Calculated properties

Within DFT (r2SCAN), Mn2CuGe2 (space group Pmma) (remark: metallic, and in good metals electrons carry most of the heat) is found to have a bulk over shear modulus of 1.57, a longitudinal sound speed of 4.94 km/s, a transverse sound speed of 2.90 km/s, a mean sound speed of 3.21 km/s, a Debye temperature of 392 K and a minimum lattice thermal conductivity of 1.0 W/(m K).